Simulation summary

MnTiW (space group I4mm) by GGA-PBEsol -> electronic DOS in a window of about ±0.4 eV centered on the Fermi energy 0.489 states/eV per atom